r2SCAN+rVV10 with dielectric-dependent hybrid r2SCAN band edges predicts that F-43m AlAs(110) on I-42d ZnSnP2(110) (remark: not checked against measurements) has a VBM of AlAs relative to ZnSnP2 of -0.30 eV and a CBM of AlAs relative to ZnSnP2 of 0.16 eV. r2SCAN+rVV10 with HSE06 band edges gives P42/mnm SnO2(100) on F-43m ZnSe(110) a VBM of SnO2 relative to ZnSe of -2.29 eV and a CBM of SnO2 relative to ZnSe of -1.78 eV. r2SCAN+rVV10 with HSE06 band edges gives R-3m CaCN2(11-20) on P-3m1 SnSe2(0001) a VBM of CaCN2 relative to SnSe2 of 0.39 eV and a CBM of CaCN2 relative to SnSe2 of 3.98 eV. r2SCAN+rVV10 with HSE06 band edges predicts that Fm-3m GeTe(100) on I-42d MgGeP2(001) has a VBM of GeTe relative to MgGeP2 of 0.55 eV and a CBM of GeTe relative to MgGeP2 of -1.25 eV. r2SCAN+rVV10 with HSE06 band edges predicts that P63mc PbI2(0001) [4H polytype] on Pm-3m ScF3(110) has a VBM of PbI2 relative to ScF3 of 6.36 eV. r2SCAN+rVV10 with HSE06 band edges gives P4/nmm BiOI(001) on F-43m BP(100) a VBM of BiOI relative to BP of -1.12 eV and a CBM of BiOI relative to BP of -1.06 eV. r2SCAN+rVV10 with HSE06 band edges predicts that R-3m NiBr2(0001) on P4_2/mnm SnO2(100) has a VBM of NiBr2 relative to SnO2 of 1.78 eV and a CBM of NiBr2 relative to SnO2 of 2.21 eV. r2SCAN+rVV10 with HSE06 band edges predicts that C2/m ZnV2O6(10-1) on P2_1/c La2SiO5(010) has a VBM of ZnV2O6 relative to La2SiO5 of -1.11 eV and a CBM of ZnV2O6 relative to La2SiO5 of -3.77 eV.